Computed values

Crystal, Space group, Theory, Remark, Formation energy referenced to the C2/m phases of Ba5SnS6 and Pb5SnS6 [meV per atom]
Ba2Pb3SnS6, C2, ωB97X, doubtful: it includes the strain energy of another functional's geometry, -21.51